Calculated properties

Ba2ZnWO6 in Fm-3m by G0W0 with the Bethe-Salpeter equation (from r²SCAN) → calculated optical gap E_opt from G_0W_0 plus the Bethe-Salpeter equation 3.94 eV, lowest direct exciton energy (G0W0+BSE) 4.00 eV, calculated exciton binding energy E_b accounted for in the optical band gap 0.90 eV
Cs6CdBr6Cl2 in Fm-3m by G0W0 with the Bethe-Salpeter equation (from r²SCAN) → calculated optical gap E_opt from G_0W_0 plus the Bethe-Salpeter equation 5.06 eV, lowest direct exciton energy (G0W0+BSE) 5.10 eV, calculated exciton binding energy E_b accounted for in the optical band gap 1.15 eV